Simulation summary

With r2SCAN with HSE06 band edges, we obtain for Mg substituting for Sc (Mg_Sc) in pyrochlore-type Sc2Si2O7 (remark: further charges may be stable) a trap level E_t − E_v (0/−) of 0.96 eV and a trap depth E_c − E_t (0/−) of 4.71 eV.
Calculations on Zn substituting for Sn next to Al substituting for Sn (Zn_Sn–Al_Sn) in tetragonal rutile SnO2 with DFT-HSE06 (remark: the host may rearrange around Al_Sn–Zn_Sn(0); the host may rearrange around Al_Sn–Zn_Sn(-1)) yield a trap level E_t − E_v (0/−) of 1.05 eV and a trap depth E_c − E_t (0/−) of 1.79 eV.
With r2SCAN+rVV10 with HSE06 band edges, we obtain for Te on Zn's site in Zn2TeSe (R3m) (site 3a at 0 0 0) a trap level E_t − E_v (2+/+) of 0.21 eV, a trap depth E_c − E_t (2+/+) of 1.33 eV, a trap level E_t − E_v (+/0) of 0.61 eV, a trap depth E_c − E_t (+/0) of 0.93 eV, a trap level E_t − E_v (0/−) of 0.99 eV and a trap depth E_c − E_t (0/−) of 0.56 eV.
With DFT-HSE06, we obtain for Mn substituting for Al (Mn_Al) in ABW-type RbAlSiO4 a trap level E_t − E_v (2+/+) of 0.23 eV, a trap depth E_c − E_t (2+/+) of 6.02 eV, a trap level E_t − E_v (+/0) of 1.25 eV, a trap depth E_c − E_t (+/0) of 5.00 eV, a trap level E_t − E_v (0/−) of 3.30 eV and a trap depth E_c − E_t (0/−) of 2.95 eV.
Calculations on As vacancy in GeAsSe (Pnna) with DFT-HSE06 yield a trap level E_t − E_v (2+/+) of 0.20 eV, a trap depth E_c − E_t (2+/+) of 2.11 eV, a trap level E_t − E_v (+/0) of 0.91 eV, a trap depth E_c − E_t (+/0) of 1.40 eV, a trap level E_t − E_v (0/−) of 1.00 eV and a trap depth E_c − E_t (0/−) of 1.30 eV.
Calculations on Sb on Se's site in CsTeSe3 (P21/c) (site 4e at 0.45 0.2 0.58) with r2SCAN+rVV10 with HSE06 band edges yield a trap level E_t − E_v (+/0) of 0.05 eV, a trap depth E_c − E_t (+/0) of 1.26 eV, a trap level E_t − E_v (0/−) of 0.26 eV and a trap depth E_c − E_t (0/−) of 1.04 eV.
With PBE0, we obtain for Ta on Hf's site next to a vacancy of Hf in HfZrO4 (Pc) (an ordered alloy) (remark: Ta_Hf–v_Hf(-4) may not be converged; Ta_Hf–v_Hf(-5) may not be converged) a trap level E_t − E_v (4−/5−) of 5.84 eV.
With DFT-HSE06, we obtain for C substituting for O (C_O) in triclinic Ag2Mo2O7 (2i site at (0.14, 0.75, 0.84)) a trap level E_t − E_v (4+/+) of 1.45 eV, a trap depth E_c − E_t (4+/+) of 1.63 eV, a trap level E_t − E_v (−/2−) of 2.05 eV and a trap depth E_c − E_t (−/2−) of 1.04 eV.
Calculations on Sr on Hf's site next to W on Hf's site in monoclinic HfO2 (P21/c) with PBE0 (remark: the host may rearrange around Sr_Hf–W_Hf(+2)) yield a trap level E_t − E_v (2+/0) of 1.17 eV.
With DFT-HSE06, we obtain for F substituting for O (F_O) in Li3SbO4 (P2/c) (Wyckoff site 4g, x = 0.26, y = 0.14, z = 0.02) a trap level E_t − E_v (+/−) of 3.97 eV and a trap depth E_c − E_t (+/−) of 1.17 eV.
With r2SCAN with HSE06 band edges, we obtain for P substituting for Si (P_Si) in Ru3Al2Si3 (P-1) (2i site at (0.46, 0.58, 0.65)) (remark: further charges may be stable) a trap level E_t − E_v (+/0) of 0.60 eV and a trap depth E_c − E_t (+/0) of 0.00 eV.
Calculations on F substituting for O (F_O) in La2(SeO3)3 (Pnma) (Wyckoff position 4c at (0.16, 0.25, 0.07)) with r2SCAN with HSE06 band edges yield a trap level E_t − E_v (+/0) of 2.04 eV, a trap depth E_c − E_t (+/0) of 3.02 eV, a trap level E_t − E_v (0/−) of 2.50 eV and a trap depth E_c − E_t (0/−) of 2.55 eV.